Simulation summary

r2SCAN gives Al3 Cu1 Sc2 (No. 166) an imaginary part of the interband dielectric function at 0.5 eV of 67, an imaginary part of the interband dielectric function at 0.75 eV of 41, an imaginary part of the interband dielectric function at 1 eV of 24, an imaginary part of the interband dielectric function at 1.25 eV of 17, an imaginary part of the interband dielectric function at 1.5 eV of 23 and an imaginary part of the interband dielectric function at 2 eV of 15. r2SCAN gives Cu5 La4 Sb8 (No. 99) an imaginary part of the interband dielectric function at 3 eV of 15 and an imaginary part of the interband dielectric function at 5 eV of 8.6. r2SCAN gives ordered Pt2Sn0.5Ge0.5 (No. 15) an imaginary part of the interband dielectric function at 3 eV of 12 and an imaginary part of the interband dielectric function at 5 eV of 8.2. r2SCAN predicts that Ge1 S4 Sc5 (No. 87) has an imaginary part of the interband dielectric function at 3 eV of 7.0 and an imaginary part of the interband dielectric function at 5 eV of 5.2.